DFT results

| compound | space group | experiment | method | remark | ΔHf [eV atom⁻¹] |
|---|---|---|---|---|---|
| HfZr2Sb2 | P4/mbm | - | DFT-r2SCAN | - | -0.68 |
| UFe2P2 | P4/nmm, tetragonal | - | MACE-MPA-0 (machine-learned potential) | - | -0.81 |
| CoNi4Ir | P-1, triclinic | - | DFT-r2SCAN | - | 0.00 |
| GaAlSb2 | P-4m2 | - | r2SCAN+rVV10 | - | -0.21 |
| Cs5Tl2Br12 | P-1, triclinic | - | r2SCAN+rVV10 | - | -1.28 |
| CaPtGa4 | Cmcm, orthorhombic | - | DFT-r2SCAN | - | -0.62 |
| Y2ZrIn | P4/mmm, tetragonal | - | DFT-r2SCAN | - | -0.24 |
| Y2PtNi | P4/mmm, tetragonal | - | DFT-HSE06 | - | -0.85 |
| ordered Zr1.5Ti0.5Rh | P4/mmm, tetragonal | - | DFT-r2SCAN | - | -0.56 |
| bismuth selenochloride | Pnma, orthorhombic | - | r2SCAN+rVV10 | - | -0.81 |
| Sc2NiZn | P4/mmm, tetragonal | - | DFT-r2SCAN | - | -0.41 |
| B2 AuZn | - | formation enthalpy -46.1 kJ/mol, or -0.239 eV/atom (298 K) | DFT-r2SCAN | - | -0.22 |
| Mn8BC3 | P422 | - | LAK | doubtful: it includes the strain energy of another functional's geometry | 0.76 |
| PbTa3S6 | P63/mcm, hexagonal | - | DFT-r2SCAN | - | -1.19 |
| MnCu4ZnInGa | P4/mmm, tetragonal | - | MACE-MPA-0 (machine-learned potential) | doubtful: it relaxed to a cell whose proportions differ from the given one's by over 8% | -0.02 |
| SrPb2O2F2 | C2/m | - | r2SCAN+rVV10 | - | -2.41 |